{"formula": "α-TiCl₃", "case": "two-dimensional crystal, 1 layer thick", "xc": "r2SCAN+D3(BJ)", "remark": "doubtful: the reference from which the result counts may be unsound", "energy of cleavage [J m⁻²]": 0.14}
{"formula": "3R-MoSSe", "sg": "R3m", "case": "sheet, 2 layers", "xc": "SevenNet-l3i5+D3(BJ) (machine-learned potential)", "energy of cleavage [J m⁻²]": 0.55}